Simulation summary

rhombohedral YTlTe2 (R-3m) by r2SCAN+rVV10 -> energy of formation -1.25 eV per atom
wurtz-stannite SnCdLi2S4 by PBE -> energy of formation -0.88 eV per atom
rhombohedral Co4As3P9 (R3) by r2SCAN -> energy of formation -0.43 eV per atom
triclinic Ca2MgSi2O7 (dicalcium magnesium disilicate) (P-1) by r2SCAN -> energy of formation -3.18 eV per atom [measured: Ca2MgSi2O7 (akermanite, P-421m): formation enthalpy = -3865.6 kJ/mol, or -3.3387 eV/atom (298 K, calorimetry)]